FeAs₄ (C2/m) by r²SCAN → static dielectric constant 26
K₂CdBiH (P2₁/m) by r²SCAN+rVV10 → field gradient Vzz (H) 0.38 ×10²¹ V/m², field gradient's asymmetry (H) 0.08, quadrupole coupling size (H) 0.026 MHz, highest NQR line (H) 0.020 MHz
Cr(SO₄)F (C2/c), temp. 600 K by r²SCAN+U → lattice thermal conductivity 3.0 W/(m K), isotopically pure lattice thermal conductivity 3.0 W/(m K), lattice thermal conductivity in 100 nm grains 2.6 W/(m K), lattice thermal diffusivity 0.96 mm²/s, isochoric heat capacity 3.12 MJ/(m³ K), heat capacity weighted anharmonic linewidth percent of frequency 5.2
KFeSe₂ (C2/c), temp. 300 K by r²SCAN+rVV10 → lattice thermal conductivity (a) 0.96 W/(m K), lattice thermal conductivity (b) 0.60 W/(m K), lattice thermal conductivity (c) 2.2 W/(m K)